First-principles data

DFT (PBE) gives GaAlSb2 (R3m) a unit cell volume (hexagonal axes, 12 atoms) of 361.9 Å³.

SevenNet-l3i5 (machine-learned potential) predicts that Nb2YLaO8 (C2, #5) has a cell volume V of 325.8 Å³, a number of atoms in the cell of 24 and a volume per atom of 13.58 Å³.

r2SCAN meta-GGA gives Ga4Au4Na (I422, #97) a conventional cell volume (Z = 2) of 374.0 Å³.

DFT-LDA gives TiHfSe2Te2 (P-3m1, #164) a cell volume of 140.3 Å³, a number of formula units Z of 1 and a volume per atom of 23.39 Å³.

PET-OMAD-S (machine-learned potential) gives Sn8AuAg (C222, #21) a unit-cell volume of 496.3 Å³ and a number of formula units Z of 2.

r2SCAN+rVV10 gives Na2AsTe2 (P2_12_12_1, #19) a volume of the conventional unit cell of 1173 Å³ and a number of atoms in the cell of 40.

r2SCAN meta-GGA gives RuSrO4 (I4_1/a, #88) a unit cell volume of 349.9 Å³ and a number of formula units Z of 4.

r2SCAN-L predicts that CdSiO3 (R-3) has a unit cell volume (hexagonal axes) of 314.7 Å³ and a number of formula units Z of 6.

SevenNet-0 (machine-learned potential) gives Ti2FeSi2 (Immm, #71) a volume of the conventional unit cell of 140.5 Å³ and a number of atoms in the cell of 10.

r2SCAN meta-GGA gives Al2Cu2PtAg3 (Fmmm, #69) a cell volume of 471.3 Å³, a number of atoms in the cell of 32 and a volume per atom of 14.73 Å³.

MS2 gives TaLiF6 (Fm-3m, #225) a unit cell volume (32 atoms) of 489.6 Å³ and a volume per atom of 15.30 Å³.

r2SCAN meta-GGA predicts that ScYO3 (Imma, #74) has a unit cell volume of 251.7 Å³ and a number of formula units Z of 4.

DFT (PBEsol) gives La2SrSe4 (Fd-3m, #227) a unit-cell volume of 1954 Å³, a number of atoms in the cell of 56 and a volume per atom of 34.90 Å³.

DFT (PBEsol) gives MoSr16Si7O32 (P1, #1) a conventional cell volume (56 atoms) of 787.9 Å³.

r2SCAN meta-GGA gives AlCoPt (Pnma, #62) (remark: doubtful) a cell volume of 161.8 Å³ and a number of formula units Z of 4.

MS1 predicts that GeGa2Te4 (I-4, #82) has a unit cell volume (Z = 2) of 477.0 Å³ and a volume per atom of 34.07 Å³.

r2SCAN meta-GGA predicts that Al (Fm-3m) has a unit cell volume (4 atoms) of 63.70 Å³.

DFT (PBE) gives TiSc2NiO6 (R3, #146) a cell volume V (hexagonal axes, Z = 3) of 333.6 Å³.

DFT (PBEsol) gives BiY2Te (Fd-3m, #227) a volume of the unit cell (64 atoms) of 1872 Å³.

r2SCAN+rVV10 gives Bi4(P2Se6)3 (P-1) a volume of the conventional unit cell (56 atoms) of 1487 Å³.

HSE06 hybrid DFT gives Ag4Si (Cmmm, #65) a cell volume V of 181.6 Å³ and a number of formula units Z of 2.

vdW-DF-cx gives Pb3Y5 (P6_3/mcm, #193) a cell volume V (Z = 2) of 455.7 Å³.

DFT (PBEsol) gives SnSi5N8 (I-4, #82) a cell volume of 292.3 Å³ and a number of formula units Z of 2.

r2SCAN+U predicts that Mn3Co2F10 (C2, #5) has a unit-cell volume (Z = 2) of 371.7 Å³.

HSE06 hybrid DFT gives Cd3MgSeTe3 (P3m1, #156) a conventional cell volume (8 atoms) of 266.3 Å³.

r2SCAN meta-GGA gives Cs2SrHfO4 (Pc) a conventional cell volume of 391.5 Å³, a number of atoms in the cell of 16 and a volume per atom of 24.47 Å³.

MACE-MPA-0 (machine-learned potential) gives InCuPt2 (P4/mmm, #123) a cell volume of 63.43 Å³ and a number of atoms in the cell of 4.

r2SCAN+U gives Ba4LaTi5O15 (C2/m) a volume of the unit cell of 633.0 Å³ and a number of formula units Z of 2.

r2SCAN+rVV10 predicts that Sn2GeN4 (Fd-3m, #227) has a volume of the conventional unit cell (Z = 8) of 668.6 Å³.

vdW-DF3-opt2 gives ZnHgSTe (I2_12_12_1, #24) a cell volume V of 432.6 Å³, a number of formula units Z of 4 and a volume per atom of 27.04 Å³.

PBE+U gives MnCa2O3F (P4/nmm, #129) a unit cell volume (Z = 2) of 181.6 Å³.

r2SCAN+U predicts that CrNaF3 (C2/c, #15) has a unit cell volume (Z = 4) of 262.0 Å³.